Calculated properties

When B2 cesium bromide is calculated with GGA-PBE, the unit-cell volume is 84.28 Å³, the number of formula units Z is 1 and the volume per atom is 42.14 Å³.

We ran GGA-PBEsol on Fe4P5O13 (P-1) (remark: not the ground state; doubtful: the cells may be in different spin or electronic states, so their differences needn't come from the stated change) and found that its unit-cell volume is 562.6 Å³, its number of atoms in the cell is 44 and its volume per atom is 12.79 Å³.

We ran PET-OMat-S (machine-learned potential) on Cs$_{2}$MoOF$_{5}$ (I4mm) and found that its unit-cell volume (Z = 2) is 412.3 Å³.

When YGaTl (P$\bar{6}$2m) is calculated with GGA-PBEsol, the unit-cell volume is 205.7 Å³ and the number of formula units Z is 3.